Computed values

HSE06 hybrid DFT run on half-Heusler SnPtTi finished: computed minimum direct energy gap = 2.18 eV, bandgap calculated with spin–orbit coupling (SOC) = 1.25 eV, computed minimum direct band gap with spin-orbit coupling = 2.05 eV
r2SCAN with HSE06 band edges run on InAlN2 (Pmc21), C on N's site, site 2a at 0 0.19 0.59 finished: zero-phonon line for electron capture in charge state 0 = 1.29 eV, relaxation energy E_rel (electron capture, initial charge 0) = 0.45 eV, mean energy of the phonons coupled to electron capture by a center of charge 0 = 59 meV, lower-bound Huang-Rhys factor for capture of an electron by the defect with charge 0 = 7.6, classical CC-diagram barrier to nonradiative electron trapping by a defect of charge 0 = 0.39 eV, PL peak position for radiative electron capture by the 0 charge state = 0.84 eV
r2SCAN+rVV10 run on rhombohedral Al7Se10 (aluminum selenide) (R32) finished: Al 3p PDOS per atom integrated over occupied states = 1.7, Se 4p PDOS per atom integrated over occupied states = 4.6, centre of gravity of the occupied Se 4p states with respect to the top of the valence band = -2.74 eV
r2SCAN meta-GGA run on B-Ta2O5(20-1) (C2/c), O-terminated, with O (out of 3 O), Ta, O, 2 O (out of 3 O) and Ta beneath, from the bulk band edges finished: surface ionisation energy = 9.65 eV